{"compound": "Tl3ScPu3S8", "space_group": "#166", "method": "r²SCAN+rVV10", "magnetic moment [μB/formula unit]": 0.00}
{"compound": "TlMnO2F2", "space_group": "#15", "method": "DFT (r2SCAN)", "remark": "another spin order may be lower", "magnetic moment per formula unit [μB]": 4.00}
{"compound": "ThTeF2", "space_group": "#160", "method": "r²SCAN+D4", "total magnetization per formula unit [Bohr magnetons]": 0.00}
{"compound": "Be2TeSe", "space_group": "#122", "method": "r²SCAN+rVV10", "net magnetic moment [μB per formula unit]": 0.00}
{"compound": "CaMo2O4", "space_group": "#227", "method": "r²SCAN+U", "net magnetic moment [μB per formula unit]": 0.00}
{"compound": "LuYO2I2", "space_group": "#51", "method": "HSE06+D3", "total magnetization per formula unit [Bohr magnetons]": 0.00}
{"compound": "TlSrMnBr5", "space_group": "#15", "method": "r²SCAN+U+rVV10", "total magnetic moment per formula unit [μB]": 0.00}
{"compound": "Ba3ZrTiRuO9", "space_group": "Amm2", "method": "DFT (r2SCAN)", "remark": "another spin order may be lower", "total magnetic moment [μB per formula unit]": 2.00}
{"compound": "MgPu2Cl6", "space_group": "C2/m", "method": "r²SCAN+rVV10", "total magnetic moment [μB per formula unit]": 12.00}
{"compound": "Pt2Te3", "space_group": "#166", "method": "r²SCAN+D4", "total magnetic moment per formula unit [μB]": 0.00}
{"compound": "strontium orthoborate", "space_group": "#167", "method": "r²SCAN+rVV10", "magnetic moment per formula unit [μB]": 0.00}
{"compound": "RuCo", "space_group": "#65", "method": "optB88-vdW", "remark": "another spin order may be lower", "magnetic moment per formula unit [μB]": 2.27}
{"compound": "W7Se6S8", "space_group": "#190", "method": "r²SCAN+rVV10", "total spin moment per formula unit [μB]": 0.00}
{"compound": "Re3B", "space_group": "C2/m", "method": "DFT (r2SCAN)", "magnetic moment [μB per formula unit]": 0.00}
{"compound": "LiMoCl4", "space_group": "#13", "method": "r²SCAN+rVV10", "total spin moment [μB/formula unit]": 0.00}
{"compound": "Cu3Au-type Mg3In", "method": "DFT (r2SCAN)", "total spin moment [μB/formula unit]": 0.00}
{"compound": "CrRu2In", "space_group": "#166", "method": "DFT (LDA)", "remark": "not the ground state", "net magnetic moment [μB/formula unit]": 0.00}
{"compound": "Au3Si4P4H", "space_group": "#160", "method": "DFT (r2SCAN)", "net magnetic moment [μB per formula unit]": 0.00}
{"compound": "Ba6RuOsN6O", "space_group": "#146", "method": "DFT-PBEsol", "remark": "another spin order may be lower", "magnetic moment per formula unit [μB]": 1.49}
{"compound": "SnRu2Se4", "space_group": "#14", "method": "r²SCAN+rVV10", "magnetic moment [μB/formula unit]": 0.00}
{"compound": "Pb2Cl3F", "space_group": "#115", "method": "DFT (r2SCAN)", "magnetic moment [μB per formula unit]": 0.00}
{"compound": "BaRuO4", "space_group": "#88", "method": "hybrid DFT (HSE06)", "remark": "not the ground state", "net moment per formula unit [μB]": 2.00}
{"compound": "AgZn2InS4", "space_group": "#31", "method": "DFT (r2SCAN)", "total spin moment [μB/formula unit]": 0.00}
{"compound": "OsGa3", "space_group": "P42/mnm", "method": "r²SCAN+rVV10", "total spin moment per formula unit [μB]": 0.00}